Calculated properties

Task: estimate the r²SCAN result for β-HgS in F-43m.
Answer: unit cell volume 209.3 Å³ and number of atoms in the cell 8

Q: What does r²SCAN+rVV10 give for RuCd3Sn in R-3m?
A: The unit cell volume (hexagonal axes) is 353.1 Å³, the number of atoms in the cell is 15 and the volume per atom is 23.54 Å³.

Task: estimate the r²SCAN result for Rb2CeU3O12 in R-3m.
Answer: unit cell volume (hexagonal axes, Z = 3) 1065 Å³

Q: What does SevenNet-0 (machine-learned potential) give for tetragonal potassium hexafluoroantimonate in P42/mcm?
A: The unit cell volume is 282.2 Å³, the number of formula units Z is 2 and the volume per atom is 17.64 Å³.

Q: What does r²SCAN give for Mg2IrCu in P4/mmm?
A: The unit cell volume (Z = 1) is 59.60 Å³ and the volume per atom is 14.90 Å³.

Task: estimate the r²SCAN+rVV10 result for Mg2Hg8SeS9 in P1.
Answer: unit cell volume 461.4 Å³ and number of formula units Z 1

Task: estimate the PBEsol result for BaGa4Al3 in P4/mmm.
Answer: unit cell volume (8 atoms) 168.9 Å³

Task: estimate the PBE result for HgZnSeTe in Pmm2.
Answer: unit cell volume 119.4 Å³ and number of atoms in the cell 4

Q: What does r²SCAN give for CaN2 in Immm?
A: The unit cell volume (6 atoms) is 82.98 Å³.

Q: What does r²SCAN-L give for Ti4Si2CN in P-3m1?
A: The unit cell volume (Z = 1) is 100.8 Å³.

Task: estimate the MACE-MPA-0 (machine-learned potential) result for AlGa2N3 in Cmc21.
Answer: unit cell volume (Z = 4) 272.5 Å³

Q: What does rVV10 give for Hg2At3Br in Cm?
A: The unit cell volume is 941.1 Å³, the number of atoms in the cell is 24 and the volume per atom is 39.21 Å³.

Task: estimate the LDA result for ScVGa2 in Pmmm.
Answer: unit cell volume (4 atoms) 60.26 Å³

Task: estimate the r²SCAN result for TiTa3Ge2C2 in P3m1.
Answer: unit cell volume 111.4 Å³ and number of atoms in the cell 8

Q: What does PBEsol give for Li2SrCu2As2 in R-3m?
A: The unit cell volume (hexagonal axes, 21 atoms) is 362.2 Å³.

Task: estimate the GFN1-xTB (tight binding) result for B1 indium arsenide.
Answer: unit cell volume (Z = 4) 156.0 Å³

Q: What does PBEsol give for MnRhTe in F-43m?
A: The unit cell volume (12 atoms) is 222.5 Å³.

Q: What does r²SCAN give for CaCdSn2O6 in R3?
A: The unit cell volume (hexagonal axes) is 399.0 Å³ and the number of formula units Z is 3.

Task: estimate the r²SCAN+rVV10 result for copper stannate in P-1.
Answer: unit cell volume 114.7 Å³, number of formula units Z 2 and volume per atom 11.47 Å³

Q: What does r²SCAN give for Y2Mo3Ge4 in Pnma?
A: The unit cell volume is 637.9 Å³ and the number of formula units Z is 4.

Q: What does revTPSS give for TiTaN2 in R-3m?
A: The unit cell volume (hexagonal axes) is 120.5 Å³ and the number of formula units Z is 3.

Task: estimate the HSE06 result for Ru2TiGe in P4/mmm.
Answer: unit cell volume (Z = 1) 54.52 Å³

Q: What does r²SCAN give for LiO3 in Cmc21?
A: The unit cell volume is 174.7 Å³, the number of formula units Z is 4 and the volume per atom is 10.92 Å³.

Q: What does r²SCAN+rVV10 give for C4H5CdN3O6 in P21/c?
A: The unit cell volume (76 atoms) is 772.2 Å³.

Q: What does PBEsol give for MgMnBr6 in P-1 (remark: doubtful: it relaxed to a cell whose proportions differ from the given one's by over 8%)?
A: The unit cell volume is 200.7 Å³ and the number of formula units Z is 1.

Task: estimate the PBEsol+D3(BJ) result for CsKTe in P42/mmc.
Answer: unit cell volume 289.9 Å³ and number of atoms in the cell 6

Q: What does r²SCAN+U give for RbNiZrF7 in Amm2?
A: The unit cell volume (Z = 2) is 293.8 Å³.

Q: What does HSE06 give for Sr2Mg2Pt2Si3Ge in C2?
A: The unit cell volume (20 atoms) is 392.3 Å³ and the volume per atom is 19.62 Å³.

Task: estimate the r²SCAN+rVV10 result for Rb3YPu2S6 in C2/m.
Answer: unit cell volume (24 atoms) 670.3 Å³

Task: estimate the PBE result for Sb4O5S5 in P-1.
Answer: unit cell volume (Z = 1) 330.3 Å³

Q: What does PBE give for wurtzite zinc sulfide in P63mc?
A: The unit cell volume is 81.18 Å³, the number of formula units Z is 2 and the volume per atom is 20.29 Å³.

Q: What does r²SCAN give for Sc5Si6 in Cmmm?
A: The unit cell volume (22 atoms) is 390.7 Å³ and the volume per atom is 17.76 Å³.